{"formula": "ordered PtAl₀.₅Ga₀.₅Ge", "sg": "P4̄m2, #115", "xc": "r2SCAN+SOC", "mixing energy relative to PtGaGe and PtAlGe in the F4̄3m structure [meV/atom]": -0.699}